First-principles data

* zinc (0001)/1L MoSSe (Se side down) junction: r2SCAN+rVV10 with HSE06 band edges (remark: this method failed a lab check: a barrier's change between two contacts, against spectra) electron barrier 0.633 eV, hole barrier 1.31 eV
* monoclinic Ba3Al3CdAu4 [No. 8]: r²SCAN formation energy -0.61 eV/atom
* C14H14N2O [P-1]: r2SCAN+rVV10 shifted to the HSE06 gap refractive index at 589 nm (nearly perpendicular to the bc plane) 1.57, refractive index at 589 nm (at 40° from b) 2.06, refractive index at 589 nm (at 48° from c) 2.26
* a-Si–Na–O (26.5 at.% Si, 13.7 at.% Na and 59.8 at.% O): r2SCAN+rVV10 (remark: a learned potential made the glass) harmonic heat capacity (500 K) 1.01 J/(g K), harmonic heat capacity (600 K) 1.06 J/(g K)
* CH2N6O2 [P-1]: r2SCAN+rVV10 nearest neighbours (H–N) 1.01 Å, nearest neighbours (N–N) 1.12 Å, nearest neighbours (O–N) 1.24 Å, nearest neighbours (C–N) 1.31 Å
* ZrRh2Al5 [I4/mmm]: r²SCAN interband ε2 (0.5 eV) 26, interband ε2 (0.75 eV) 17, interband ε2 (1 eV) 22, interband ε2 (1.25 eV) 30, interband ε2 (1.5 eV) 24, interband ε2 (2 eV) 21
* GeTeCl2 [Pnna]: r2SCAN+rVV10 volume 31.6 Å³/atom
* tetragonal MnFe3Pd12 [No. 123]: r²SCAN log moment slope with log volume 0.14, hydrostatic bulk modulus 181 GPa